DFT results

- tetragonal FeCoAl2 intermetallic [P4/mmm, No. 123], ordered, space group P4/mmm, 67% unlike pairs: RPA@PBEsol (remark: doubtful: it includes the strain energy of another functional's geometry) total energy with respect to the P4/mmm configuration with 33% unlike-atom pairs 7.010 meV/atom